First-principles data

Crystal	Symmetry	Method	Reflectance dip wavelength [nm]	Minimum reflectance of the dip [%]
SrMo₂Si₂C	P4/mmm	r²SCAN	410	43
VCrFe₆	Pm3̄	r²SCAN	440	54
Cu₆AuAl₂	P1̄	r²SCAN	510	46
Ti₄Ni₅Cu	P4/mmm	r²SCAN	660	44
HfRhSn	P6̄2c	r²SCAN	400	46
Co₃Al₃Si₄	Im3̄m	r²SCAN	480	38
MnRh2Ir	P4/mmm	r²SCAN	420	67
Tl2Cu3Br8	C2/m	r²SCAN+U+rVV10	440	8
Zr6AlSb2	P-62m	r²SCAN	480	42
PaFe₃B	Pm3̄m	r²SCAN	560	51
C₂₆H₂₂N₆S₈	P1̄	r²SCAN+rVV10	500	7
CaPdSb	P6̄m2	r²SCAN	730	14